Simulation summary

1. Cu<sub>3</sub>Au<sub>7</sub>Al<sub>2</sub> (space group No. 2): r2SCAN average atomic basin volume of copper from Bader analysis 11.8 Å^3, average atomic basin volume of gold from Bader analysis 20.6 Å^3, average atomic basin volume of aluminum from Bader analysis 6.9 Å^3